Simulation summary

1. BaY2ZnO5 in Pnma: B3LYP static dielectric constant κ 21.8 [lab value: static permittivity 15.4 (ceramic, at 10 GHz)]
2. VPt in Pm-3m: DFT-PBEsol (remark: doubtful) average electron speed at the Fermi level 3.133 10⁵ m/s, spin polarization ratio near the Fermi energy 43.52 %
3. La4VOSe6 in P6_3mc, #186: r²SCAN and PBEsol+U (remark: signs depend on the cell's orientation) d15 -6.1 pC/N, d31 0.3 pC/N, d33 -2.1 pC/N
4. ScPtZn3 in P2_1/m, #11: DFT (r2SCAN) resistivity–mean free path product along the worst axis 42.3 ×10⁻¹⁶ Ω m²
5. VOF3 (vanadium trifluoride oxide) in P2_1/c, #14, H_{i} center, chemical potential limit: equilibrium with host decomposition phases: r²SCAN+rVV10 with HSE06 band edges defect formation energy at mid-gap -0.23 eV
6. C4H10Cl2CuN2O4 in C2/c: hybrid DFT (HSE06) largest sphere-integrated Cu moment magnitude 0.73 μ_B
7. Ba3GeO (010) [Pnma] on top of CdO (100) [Fm-3m]: r²SCAN+rVV10 work of separation W_sep 1.04 J/m2, smallest cross-interface atomic separation 2.26 Å
8. YCuS2 (100) [Pnma] on top of Si (100) [Fd-3m], lattice match 3: r²SCAN+rVV10 with HSE06 band edges band offset VBM(film) − VBM(substrate) -1.10 eV, band offset CBM(film) − CBM(substrate) 0.434 eV
9. Ba3Pd3Zn in Cmcm, #63: DFT (r2SCAN) interband contribution to ε_2 at 0.5 eV 66, interband contribution to ε_2 at 0.75 eV 36, interband contribution to ε_2 at 1 eV 25, interband contribution to ε_2 at 1.25 eV 19, interband contribution to ε_2 at 1.5 eV 16, interband contribution to ε_2 at 2 eV 11
10. ZrNb2Si2C5 in P3m1, #156: PBEsol+DMFT largest long-lived d-shell local moment in the paramagnetic state 0.085 μ_B, maximum short-time (τ = 0) d-shell moment 1.618 μ_B, quasiparticle mass enhancement factor m*/m_b 1.045
11. BaW2TeO9 in P2_1, #4, CB electrons: HSE06 with spin–orbit coupling largest ratio of power factor to scattering time at 300 K 15 ×10¹⁰ W/(m K² s), largest ratio of power factor to scattering time at 600 K 19 ×10¹⁰ W/(m K² s), largest ratio of power factor to scattering time at 900 K 18 ×10¹⁰ W/(m K² s)
12. Ba3SnGe2O8 in P-3m1, #164: DFT (r2SCAN) bulk/shear modulus ratio 2.85, longitudinal wave speed c_L 4.40 km/s, transverse wave speed c_T 2.15 km/s, Debye sound velocity v_D 2.42 km/s, Debye temperature 281 K, κ_min 0.74 W m-1 K-1
13. Pb5S2Se3 in I4/mmm: hybrid DFT (HSE06) E_f -0.59 eV/atom
14. NbRhSi in Pnma, #62: HSE06 with spin–orbit coupling undoped electrical conductivity over relaxation time along the a axis at 300 K 55 ×10¹⁸ per Ω m s, undoped electrical conductivity over relaxation time along the a axis at 600 K 57 ×10¹⁸ per Ω m s, undoped electrical conductivity over relaxation time along the a axis at 900 K 60 ×10¹⁸ per Ω m s, ratio of b-axis electrical conductivity to relaxation time at 300 K without doping 81 ×10¹⁸ per Ω m s, ratio of b-axis electrical conductivity to relaxation time at 600 K without doping 84 ×10¹⁸ per Ω m s, ratio of b-axis electrical conductivity to relaxation time at 900 K without doping 89 ×10¹⁸ per Ω m s
15. NdSm3Cu2O8 in P4mm, #99: DFT (r2SCAN) separation of the two highest valence bands in the VBM spin channel 0.04 eV
16. KLi2Sc3S6 in C2/m, #12: DFT (r2SCAN) m_e* 0.74 m_0